{"compound": "MoNi3", "space_group": "Pmmn", "method": "PBEsol+DMFT", "electronic heat capacity coefficient γ [mJ/(mol K²)]": 10.192}
{"compound": "PdGe12Si16P3", "space_group": "P1, No. 1", "method": "r2SCAN", "energy above hull [meV/atom]": 82, "cohesive energy [eV/atom]": 4.22, "states at Fermi level [per eV per atom]": 0.12, "unenhanced Sommerfeld coefficient [mJ/(mol K²)]": 9.3, "density [g/cm³]": 3.79}
{"compound": "MgTiNi", "space_group": "P4/nmm, No. 129", "method": "r²SCAN+DMFT at 600 K with a fixed double counting", "magnetic ions' share of the states at the poorer edge of the gap by DMFT, taken as 0 if there is no gap or a wide band sets it [%]": 0.00, "electronic heat capacity coefficient by DMFT [mJ/(mol K²)]": 6.75}
{"compound": "TiCo2Ge", "space_group": "Fm-3m, No. 225", "method": "PBEsol+DMFT", "electronic heat capacity coefficient γ [mJ/(mol K²)]": 25.836}
{"compound": "YMn2CP", "space_group": "Cmcm", "method": "r2SCAN", "energy above hull [meV/atom]": 67, "cohesive energy [eV/atom]": 5.04, "states at Fermi level [per eV per atom]": 0.20, "unenhanced Sommerfeld coefficient [mJ/(mol K²)]": 2.35, "density [g/cm³]": 5.73}
{"compound": "U3Ni4P4", "space_group": "Immm", "method": "r2SCAN", "energy above hull [meV/atom]": 22, "cohesive energy [eV/atom]": 5.37, "states at Fermi level [per eV per atom]": 0.90, "unenhanced Sommerfeld coefficient [mJ/(mol K²)]": 23.3, "density [g/cm³]": 10.22, "formation energy with spin-orbit coupling [eV/atom]": -0.959}
{"compound": "CrRhNi2", "space_group": "F222, No. 22", "system": "-2.4% biaxial strain in the (001) plane", "method": "PBEsol+DMFT", "electronic heat capacity coefficient γ [mJ/(mol K²)]": 31.136}
{"compound": "MnTi4S8", "space_group": "C2/m, No. 12", "method": "r2SCAN", "energy above hull [meV/atom]": 0.0, "cohesive energy [eV/atom]": 5.02, "states at Fermi level [per eV per atom]": 0.35, "unenhanced Sommerfeld coefficient [mJ/(mol K²)]": 10.7, "density [g/cm³]": 3.44}
{"compound": "Ni2Al2Se5", "space_group": "P-3m1, No. 164", "system": "2D sheet, 1 layer", "method": "PBEsol+DMFT", "remark": "not the ground state", "electronic heat capacity coefficient γ [mJ/(mol K²)]": 14.166}
{"compound": "Sr6RhRu2O12", "space_group": "C2/m", "method": "r2SCAN", "energy above hull [meV/atom]": 0.0, "cohesive energy [eV/atom]": 5.32, "states at Fermi level [per eV per atom]": 0.08, "unenhanced Sommerfeld coefficient [mJ/(mol K²)]": 4.0, "density [g/cm³]": 5.90}
{"compound": "Au8ZnGe2", "space_group": "C2/m", "method": "r2SCAN", "energy above hull [meV/atom]": 85, "cohesive energy [eV/atom]": 3.30, "states at Fermi level [per eV per atom]": 0.28, "unenhanced Sommerfeld coefficient [mJ/(mol K²)]": 7.3, "density [g/cm³]": 14.4, "formation energy with spin-orbit coupling [eV/atom]": 0.027}
{"compound": "CoAl3", "space_group": "P63/mmc, No. 194", "system": "+0.75% uniaxial strain along [0001]", "method": "PBEsol+DMFT", "electronic heat capacity coefficient γ [mJ/(mol K²)]": 1.924}